We ran DFT-r2SCAN on LaCeSi in I4/mmm and found that its μ0M is 0.19 T and its spin polarization P at the Fermi energy is 24 %.